* As₃Sr₂Zn₂ (C2/m): r²SCAN conduction-band effective mass along b 0.19 mₑ, conduction-band effective mass at 2° from the normal to the (001) plane 0.23 mₑ, me* at 2° from a 0.98 mₑ
* Ce₄N₂Se₃ (Pnma): r²SCAN me* along c 2.1 mₑ, conduction-band effective mass along b 2.3 mₑ, electron effective mass along [100] 3.3 mₑ
* BaCoDy₂O₅ (Immm): r2SCAN+U me* along c 0.59 mₑ, electron effective mass along [100] 0.81 mₑ, conduction-band effective mass along b 1.0 mₑ
* AgAuF₇ (Pnma): r²SCAN electron effective mass along [100] 1.3 mₑ, conduction-band effective mass along b 14 mₑ, me* along c 19 mₑ
* ordered Cs₀.₅Rb₀.₅Se₀.₅S₀.₅ (P3m1): r2SCAN+rVV10 electron effective mass in the ab plane 1.2 mₑ, me* along c 0.19 mₑ
* TiO (P1): r2SCAN+U effective electron mass at 19° to the [011] direction 0.81 mₑ, effective electron mass at 10° to the [011̄] direction 2.2 mₑ, me* (19° from a*) 3.5 mₑ
* GaGeKO₄ (P31c): r²SCAN electron effective mass in the ab plane 0.41 mₑ, me* along c 0.45 mₑ
* Br₆CrCs₃ (P2₁/c): r2SCAN+U+rVV10 electron effective mass perpendicular to the ab plane 3.0 mₑ, conduction-band effective mass along b 3.2 mₑ, electron effective mass along [100] 3.9 mₑ
* C11H19Cl2NO3RuS2 (P-1): r2SCAN+rVV10 me* at 3° from a 6.8 mₑ, electron effective mass m* along a direction tilted 4° from the reciprocal axis b* 7.9 mₑ
* CdC₁₀N₂H₈Br₂ (Cmmm): r2SCAN+rVV10 me* along c 1.6 mₑ, conduction-band effective mass along b 37 mₑ, electron effective mass along [100] 47 mₑ
* C₁₅H₁₉CoO (P1̄): r2SCAN+rVV10 me* at 8° from a 5.5 mₑ, electron effective mass m* along a direction tilted 28° from the reciprocal axis b* 29 mₑ
* BiK₃Tb₂Te₆ (C2/m): r2SCAN+rVV10 conduction-band effective mass at 8° from the normal to the (001) plane 0.70 mₑ, me* at 8° from a 1.1 mₑ, conduction-band effective mass along b 1.3 mₑ
* Al₂O₃ (Pna2₁): r²SCAN electron effective mass along [100] 0.39 mₑ, conduction-band effective mass along b 0.40 mₑ, me* along c 0.41 mₑ
* Sr2MgSnO5 (Cmc21): r²SCAN electron effective mass along [100] 0.32 mₑ, conduction-band effective mass along b 0.37 mₑ, me* along c 0.44 mₑ
* As₂Cs₂O₇Sr (C2/c): r²SCAN me* at 4° from c 0.46 mₑ, me* (4° from a*) 0.49 mₑ, conduction-band effective mass along b 0.50 mₑ
* Cs3RbK2As2 (P3m1): r2SCAN+rVV10 electron effective mass in the ab plane 0.21 mₑ, me* along c 0.20 mₑ
* CoK₅O₂Te (P4/mmm): r2SCAN+rVV10 electron effective mass in the ab plane 0.83 mₑ, me* along c 1.1 mₑ
* tetragonal O₄SmV (I4₁/amd): r²SCAN electron effective mass in the ab plane 1.3 mₑ, me* along c 0.97 mₑ
* NNbO (P1): r²SCAN me* at 18° from a 1.4 mₑ, effective electron mass at 27° to the [11̄1̄] direction 2.0 mₑ, effective electron mass at 17° to the [011̄] direction 2.4 mₑ
* K₂LiPaS₄ (P2/m): r2SCAN+rVV10 conduction-band effective mass along b 3.8 mₑ
* BaCuHgF6 (C2): r²SCAN effective electron mass at 4° to the [101] direction 6.1 mₑ
* As₂BeNaZn (C2/m): r²SCAN me* at 9° from c 0.28 mₑ, conduction-band effective mass along b 0.42 mₑ, me* (9° from a*) 0.67 mₑ
* ClLuSe (Pmmn): r2SCAN+rVV10 electron effective mass along [100] 0.84 mₑ, conduction-band effective mass along b 1.0 mₑ, me* along c 1.4 mₑ
* Se₃TlYZn (Cmcm): r2SCAN+rVV10 electron effective mass along [100] 0.37 mₑ, conduction-band effective mass along b 0.98 mₑ, me* along c 1.5 mₑ